Simulation summary

TlPd2S3 [R-3m] by DFT (r2SCAN) -> sulfur 3p band centre (filled states only, valence band top at zero) -2.89 eV
Ni4Pd2In2N (1 1 2) surface [#139], NM calculation by DFT (r2SCAN) -> work function Φ 4.63 eV
KNbTe2 [P31m] by r2SCAN+rVV10 -> elastic shear modulus 26 GPa, Young's modulus 65 GPa
Ni7Si8 (1 0 0) surface [#10], terminated by a half layer of Ni over Ni and Si by DFT (r2SCAN) -> surface energy 1.93 J/m²
In2AlP2As [#156], (0001) in-plane biaxial strain of -1.6% by hybrid DFT (HSE06) -> calculated Eg 1.40 eV
InB2N3 [P63/m], at 1 GPa by DFT (r2SCAN) -> electron effective mass m* 0.30 mₑ
cubic AlP(110)/cubic GaP(110) by r2SCAN+rVV10 with HSE06 band edges -> valence band offset Ev(AlP) − Ev(GaP) -0.660 eV, conduction band offset Ec(AlP) − Ec(GaP) -0.608 eV; vs expt.: the interface of AlP with GaP (zincblende): valence band offset 0.55 eV (GaP's edge is the higher)
VPd2Pt [P4/mmm] by HISS -> vt (polycrystal) 2.499 km s⁻¹, Debye temperature derived from elastic moduli 339.0 K
KCd2P3O10 [#11] by DFT (r2SCAN) -> n-type DOS effective mass 0.49 mₑ, effective conduction band density of states (300 K) 8.5e+18 per cm³, energy offset of the second conduction band from the first 0.80 eV, hole effective mass 8.9 mₑ, density of states effective mass of holes 12 mₑ, 300 K effective density of valence-band states NV 1.1e+21 per cm³
RbCO2F [P21/c] by DFT (r2SCAN) -> magnetization M 0.00 Bohr magnetons per atom
LaY2P3 [P-3m1] by r2SCAN+rVV10 -> magnetization M 0.00 Bohr magnetons per atom
TaZrMo4 [#216] by DFT (PBEsol) -> density of electronic states g(E) within roughly 0.2 eV on either side of the Fermi level 0.672 states/eV per atom, modulus of rigidity (Hill average) 63.27 GPa, Young's modulus (Voigt–Reuss–Hill average) 173.7 GPa, elastic stiffness c11 296.5 GPa, elastic stiffness c12 191.7 GPa, elastic stiffness c44 71.77 GPa
HfMnP [Pnma] by DFT (r2SCAN) -> elastic shear modulus 119 GPa, Young's modulus 292 GPa, Poisson coefficient 0.23, ρ_calc 10.2 g/cm^3, bulk modulus B 177 GPa, AU 0.30
Bi2Ge3O9 [P63/m] by optB88-vdW -> compression modulus 52 GPa
Fr2HgF6 [#225], neutral francium vacancy (VFr), 36-atom host supercell, chemical potentials taken from the elemental phases by DFT (PBEsol) -> ΔEf 5.82 eV
MnRh3Ga4 [P4/mmm] by DFT (r2SCAN) -> Im ε_inter at ħω = 0.5 eV 46, Im ε_inter at ħω = 0.75 eV 36, Im ε_inter at ħω = 1 eV 40, Im ε_inter at ħω = 1.25 eV 26, Im ε_inter at ħω = 1.5 eV 22, Im ε_inter at ħω = 2 eV 16